DFT results

formula  symmetry  theory  calculated band gap [eV]
AmCuOS  P4/nmm, No. 129  HSE06 hybrid DFT  1.3